Computed values

Formula	Symmetry	Case	Functional	Remark	Vacuum work function [eV]	experiment
YCo2In	No. 51	(100) slab, outermost layer half a layer of Co, subsurface YCoIn	DFT-r2SCAN	-	3.87	-
PtPd5	No. 12	(100) slab, slab thickness = 4.5 Å	DFT-HSE06	-	5.28	-
Y4CN	Imma	(011) surface, ending in 3 Y over Y	DFT-r2SCAN	-	3.87	-
Sc2Rh5P2	No. 123	(001) slab, outermost layer P, subsurface 2 Rh	DFT-r2SCAN	-	5.28	-
BaAg	No. 62	(100) slab, outermost layer Ba, subsurface Ag	DFT-r2SCAN	-	2.09	-
ThSc4	No. 65	(100) slab	DFT-r2SCAN	-	3.44	-
Ir	P63/mmc	(10-10) surface, ending in Ir over 2 Ir	DFT-r2SCAN	-	5.45	Ir (A1 (fcc), Fm-3m): work function = 5.03 eV (thermionic emission)
Sc3IrSi3	Pnma	(001) surface	DFT-r2SCAN	-	3.48	-
LaScGa2Al2	No. 164	(10-11) slab, outermost layer half a layer of Sc, subsurface Ga	DFT-r2SCAN	-	3.57	-
Ge3Si6C	No. 160	(11-20) slab, slab thickness = 5.6 Å	DFT-HSE06	doubtful: the cells may differ in a second way, such as a distortion that only some of them made, so their differences needn't come from the stated change	4.96	-
BaPt2	Fd-3m	(110) surface, ending in Pt over BaPt	DFT-r2SCAN	-	3.94	-
Mg3Y3Au2Ga	No. 189	(10-10) slab, slab thickness = 19.7 Å	DFT-r2SCAN	-	3.32	-